Ba$_{6}$MoO$_{12}$W (space group R$\bar{3}$)
functional: GGA-PBEsol
elastic constant C$_{44}$: 17.67 GPa
ω$_{max}$(Γ) of the simulation cell: 755.6 1/cm
mixing enthalpy with respect to R$\bar{3}$ Ba$_{3}$MoO$_{6}$ and R$\bar{3}$ Ba$_{3}$WO$_{6}$: 1.073 meV atom⁻¹
isotropic Poisson ratio (VRH): 0.382
polycrystalline longitudinal sound velocity: 4.466 km/s
polycrystalline shear wave velocity: 1.954 km/s